First-principles data

At the r²SCAN+U level, Co$_{2}$P$_{3}$O$_{10}$ in P2$_{1}$/m shows a d$_{NN}$(P–O) of 1.48 Å and a d$_{NN}$(Co–O) of 1.96 Å.
At the r²SCAN+rVV10 level, KSb in P2$_{1}$2$_{1}$2$_{1}$ shows a minimum Sb–Sb interatomic distance of 2.85 Å and a d$_{NN}$(K–Sb) of 3.47 Å.
According to r2SCAN meta-GGA, VYGe$_{3}$ in P6$_{3}$/mmc has a minimum Ge–Ge interatomic distance of 2.51 Å, a d$_{NN}$(V–Ge) of 2.53 Å and a d$_{NN}$(Y–Ge) of 3.09 Å.
At the r2SCAN meta-GGA level, Hf$_{3}$Sc in Pmm2 shows a minimum Hf–Hf interatomic distance of 3.12 Å and a d$_{NN}$(Sc–Hf) of 3.13 Å.
According to r2SCAN meta-GGA, TmHo$_{2}$Rb$_{3}$O$_{6}$ in C2/m has a d$_{NN}$(Tm–O) of 2.27 Å, a d$_{NN}$(Ho–O) of 2.29 Å and a d$_{NN}$(Rb–O) of 2.90 Å.
At the r²SCAN+rVV10 level, CdBiCsBr$_{6}$ in P312 shows a d$_{NN}$(Cd–Br) of 2.78 Å, a d$_{NN}$(Bi–Br) of 2.87 Å and a d$_{NN}$(Cs–Br) of 3.56 Å.
At the r2SCAN meta-GGA level, PdRhYCa in F$\bar{4}$3m shows a d$_{NN}$(Ca–Pd) of 2.98 Å, a d$_{NN}$(Ca–Rh) of 2.98 Å and a d$_{NN}$(Y–Rh) of 2.98 Å.
According to r²SCAN+rVV10, UCd$_{2}$Rb$_{2}$Se$_{4}$ in C2/m has a d$_{NN}$(Cd–Se) of 2.72 Å, a d$_{NN}$(U–Se) of 2.78 Å and a d$_{NN}$(Rb–Se) of 3.36 Å.
At the r²SCAN+rVV10 level, DyNaRb$_{2}$Cl$_{6}$ in Fm$\bar{3}$m shows a d$_{NN}$(Dy–Cl) of 2.60 Å, a d$_{NN}$(Na–Cl) of 2.66 Å and a d$_{NN}$(Rb–Cl) of 3.72 Å.
According to r2SCAN meta-GGA, GaCu$_{3}$Ca$_{3}$ in C2/m has a minimum Cu–Cu interatomic distance of 2.42 Å, a d$_{NN}$(Cu–Ga) of 2.49 Å and a d$_{NN}$(Ca–Cu) of 2.99 Å.
According to r2SCAN meta-GGA, AlLiAs$_{2}$O$_{7}$ in C2 has a d$_{NN}$(As–O) of 1.65 Å, a d$_{NN}$(Al–O) of 1.85 Å and a d$_{NN}$(Li–O) of 2.01 Å.
According to r2SCAN meta-GGA, Ni7GeSi2 in I4/mmm has a d$_{NN}$(Ni–Si) of 2.25 Å, a d$_{NN}$(Ni–Ge) of 2.49 Å and a minimum Ni–Ni interatomic distance of 2.49 Å.
At the r2SCAN meta-GGA level, Sn$_{2}$In$_{2}$Au$_{5}$ in C2/m shows a d$_{NN}$(Au–Sn) of 2.78 Å, a d$_{NN}$(Au–In) of 2.80 Å and a minimum Au–Au interatomic distance of 2.81 Å.
According to r2SCAN meta-GGA, CuCo$_{2}$Sc$_{3}$ in P4/mmm has a d$_{NN}$(Sc–Co) of 2.70 Å and a d$_{NN}$(Sc–Cu) of 2.81 Å.
At the r2SCAN meta-GGA level, AuPd$_{3}$Zr$_{8}$ in P4/mmm shows a d$_{NN}$(Zr–Pd) of 2.89 Å and a d$_{NN}$(Zr–Au) of 2.99 Å.
According to r2SCAN meta-GGA, BaLaSn in I4/mmm has a d$_{NN}$(La–Sn) of 3.42 Å and a d$_{NN}$(Ba–Sn) of 3.70 Å.